Simulation summary

[r²SCAN+D3(BJ)] HfSn2S4Se2 (Cm, No. 8): volume of the unit cell = 434.3 Å³, number of formula units Z = 2, volume per atom = 24.13 Å³
[TM] Ga4NP2As (Pmm2): volume of the unit cell = 145.3 Å³, number of atoms in the cell = 8
[r²SCAN+rVV10] SrSbSe2F (P21/c, No. 14): volume of the unit cell (20 atoms) = 497.6 Å³
[MACE-MPA-0 (machine-learned potential)] FeIr2Sn3 (Cmmm, No. 65): volume of the unit cell (12 atoms) = 232.2 Å³, volume per atom = 19.35 Å³
[HSE06 hybrid DFT] HgIO3 (C2/m, No. 12): volume of the unit cell (20 atoms) = 378.8 Å³
[PET-MAD-S 1.6 (machine-learned potential)] Sc4ZrN5 (Immm, No. 71): volume of the unit cell (20 atoms) = 228.9 Å³
[rigid-ion Morse (force field)] zinc metasilicate (ZnSiO3) (Imm2, No. 44): volume of the unit cell (Z = 4) = 181.8 Å³
[r2SCAN meta-GGA] WCo2P3 (P-6m2, No. 187): volume of the unit cell (6 atoms) = 75.78 Å³
[DFT (PBE)] TiNbB (P3m1): volume of the unit cell (Z = 1) = 43.44 Å³
[DFT-LDA] Sn2CO2 (I-4m2): volume of the unit cell (Z = 2) = 141.0 Å³, volume per atom = 14.10 Å³
[DFT (PBE)] OsRuAs4 (P2/m, No. 10): volume of the unit cell (Z = 1) = 103.7 Å³
[r2SCAN meta-GGA] In2Te (P-3m1, No. 164): volume of the unit cell (3 atoms) = 93.45 Å³
[PET-MAD-S 1.6+D3(BJ) (machine-learned potential)] In3GaAlSb5 (Cm, No. 8): volume of the unit cell = 640.1 Å³, number of formula units Z = 2
[SevenNet-0 (machine-learned potential)] Sc2YAlN4 (P3m1, No. 156): volume of the unit cell = 113.5 Å³, number of atoms in the cell = 8
[r2SCAN meta-GGA] DyCoIn5 (P4/mmm): volume of the unit cell (7 atoms) = 153.2 Å³, volume per atom = 21.88 Å³
[r2SCAN meta-GGA] In4SnSe4 (Pa-3): volume of the unit cell = 2153 Å³, number of formula units Z = 8